| crystal | symmetry | case | method | remark | result |
|---|---|---|---|---|---|
| Co4Ni5 | I4/mmm | (100) surface, 7.4 Å film | LDA | - | net magnetization 1.12 μB/atom |
| BaSrAl4O8 | Imm2 | - | r2SCAN | without LO-TO splitting | highest phonon wavenumber at q = 0 (without LO–TO splitting) 911 cm⁻¹ |
| CaNi2GeSi | I4mm, #107 | - | r2SCAN | - | shear elastic modulus 54.4 GPa; E 139 GPa; transverse contraction ratio 0.28; crystallographic density Dx 5.45 g/cm³; bulk modulus under hydrostatic loading 104 GPa; Ranganathan–Ostoja-Starzewski anisotropy index 0.29 |
| Sr6Te3Se2S | C2/m | - | r2SCAN+rVV10 and r2SCAN | - | valence-band Fröhlich constant 1.88; polaron binding energy Ep (holes) 47 meV; polaron effective mass mp* (holes) 0.90 m0; average LO phonon energy 25 meV |
| CoRhPd | I4mm | - | r2SCAN | - | net magnetization 1.15 μB/atom |
| magnesium cadmium selenide Mg4CdSe5 | P3m1, #156 | selenium monovacancy, 1a site at x = 0, y = 0, z = 0.72, growth conditions giving the lowest defect formation energy | r2SCAN+rVV10 with HSE06 band edges | - | ΔHf (EF = E_VBM + Eg/2) 1.51 eV |
| wurtzite-kesterite Ag2ZnSiS4 | - | arsenic replacing sulfur (site 2 of 4), 1 out of 16 | HSE06 | doubtful: it includes the strain energy of another functional's geometry | energy of substitution 2.04 eV |
| film of hexagonal TaSi2(0001) on orthorhombic PdSi(101) | - | - | r2SCAN+rVV10 | - | work of interfacial separation 3.14 J m-2; shortest nearest-neighbor distance across the interface 2.35 Å; work function of TaSi2 minus that of PdSi -0.65 eV |